Calculated properties

As1 Ga2 P1 [Ima2] / SevenNet-0 (machine-learned potential) / volume of the unit cell: 709.6 Å³ / number of formula units Z: 8
Ca2 Nb1 O4 [I4/mmm] / SCAN+rVV10 / unit-cell volume: 187.3 Å³ / number of formula units Z: 2
Ga3 Sc1 Se2 Te4 [R3m] / r2SCAN+rVV10 / unit cell volume (hexagonal axes): 783.0 Å³ / number of formula units Z: 3
Al1 Cr2 Mn3 [P4/mmm] / HSE06 / cell volume V: 66.33 Å³ / number of atoms in the cell: 6
Au2 Bi1 Sn1 [P6̄m2] / PET-OMAD-S (machine-learned potential) / unit cell volume: 95.44 Å³ / number of atoms in the cell: 4
Cd1 Cl6 Cs2 Pb1 [P4/mmm] / SevenNet-l3i5 (machine-learned potential) / unit cell volume: 342.1 Å³ / number of atoms in the cell: 10
Al1 Cu1 O2 [I4̄2d] / PBEsol / volume of the conventional unit cell (Z = 4): 173.3 Å³
Ge1 Si1 [Pmma] / PBE / unit cell volume: 88.31 Å³ / number of formula units Z: 2
Al1 Ga2 In3 P6 [C2] / SevenNet-l3i5 (machine-learned potential) / unit cell volume: 565.3 Å³ / number of atoms in the cell: 24
Ca1 Ga3 Ge3 H3 Sr2 [R3] / revPBE+D3(BJ) / unit cell volume (hexagonal axes, 36 atoms): 649.3 Å³
Li4 Ra1 Sb2 [R3̄m] / r2SCAN / volume of the unit cell (hexagonal axes): 541.8 Å³ / number of atoms in the cell: 21 / volume per atom: 25.80 Å³
Ga3 Pd1 [Cmcm] / r2SCAN / unit cell volume: 266.1 Å³ / number of formula units Z: 4 / volume per atom: 16.63 Å³
ErPdGa2 [Cmcm] / r2SCAN / volume of the conventional unit cell: 286.6 Å³ / number of formula units Z: 4
Nb7S9 [R3] / r2SCAN+rVV10 / unit cell volume (hexagonal axes, Z = 3): 827.5 Å³
P1 Sb1 Sn1 Zn1 [Cc] / r2SCAN / volume of the conventional unit cell: 427.0 Å³ / number of atoms in the cell: 16
ordered Mg₀.₅Cd₀.₂₅Zn₀.₂₅Te [Amm2] / PBEsol / unit cell volume: 514.3 Å³ / number of atoms in the cell: 16 / volume per atom: 32.15 Å³